PBE+D3(BJ) gives SnSSe (P3m1) a cell volume V of 273.8 Å³ and a number of formula units Z of 4. r2SCAN+rVV10 predicts that wurtzite-derived β-GaCuO$_2$ has a cell volume V (16 atoms) of 185.4 Å³ and a volume per atom of 11.59 Å³. MACE-MPA-0 (machine-learned potential) gives lanthanum zirconium titanium oxide (La$_2$ZrTiO$_7$) (Cmc2$_1$, no. 36) a cell volume V of 620.5 Å³ and a number of atoms in the cell of 44. PET-OMat-S (machine-learned potential) predicts that CrCuCl$_3$Br (P1, no. 1) (remark: not the ground state) has a cell volume V of 172.0 Å³, a number of formula units Z of 1 and a volume per atom of 28.67 Å³. HSEsol gives ThCd$_6$Cu$_{12}$Ge$_5$Te$_{24}$ (C2, no. 5) a cell volume V of 2738 Å³, a number of formula units Z of 2 and a volume per atom of 28.52 Å³. r2SCAN+rVV10 predicts that Ga$_4$GeSb$_2$Te (I-4, no. 82) has a cell volume V (Z = 2) of 436.3 Å³. r2SCAN meta-GGA predicts that barium zirconium ruthenium oxide (Ba$_3$ZrRuO$_7$) (I4mm, no. 107) has a cell volume V of 366.2 Å³, a number of formula units Z of 2 and a volume per atom of 15.26 Å³. r2SCAN+U predicts that silver copper vanadium oxide (AgCu$_3$V$_4$O$_{12}$) (R3, no. 146) has a cell volume V (hexagonal axes, 60 atoms) of 584.4 Å³ and a volume per atom of 9.740 Å³.